Simulation summary

Task: estimate the PET-OMat-S (machine-learned potential) result for Fe6 Ge1 Ni3 Si2 in Imm2.
Answer: cell volume V 274.1 Å³, number of atoms in the cell 24 and volume per atom 11.42 Å³

Task: estimate the DFT-r2SCAN result for Mn3 Os1 Si4 Y2 in P-4m2.
Answer: conventional cell volume (10 atoms) 160.6 Å³

Task: estimate the r2SCAN+U result for Co2 O12 Y5 in P1.
Answer: volume of the unit cell 236.4 Å³ and number of atoms in the cell 19

Q: What does DFT-HSE06 give for N16 O4 W11 in Cm?
A: The cell volume V (Z = 2) is 636.1 Å³.